{"formula": "Li2GeTe3", "sg": "No. 8", "case": "Cm ordering", "xc": "HSE06", "directional harmonic mean hole mass ⟨1/mh*⟩⁻¹ [m_0]": 0.255}
{"formula": "KAgO2", "sg": "No. 47", "case": "(001) plane strained biaxially by -1%", "xc": "PBEsol", "directional harmonic mean hole mass ⟨1/mh*⟩⁻¹ [m_0]": 1.614, "strain energy Es [meV atom⁻¹]": 1.438, "average of the two in-plane principal stresses (tension taken as positive) [GPa]": -1.310}
{"formula": "Cs2HgTe2", "sg": "Ibam", "xc": "r²SCAN", "remark": "doubtful", "directional harmonic mean hole mass ⟨1/mh*⟩⁻¹ [m_0]": 1.299}
{"formula": "Sn2Ge4SeTe5", "sg": "P3m1", "xc": "TASK", "directional harmonic mean hole mass ⟨1/mh*⟩⁻¹ [m_0]": 0.120}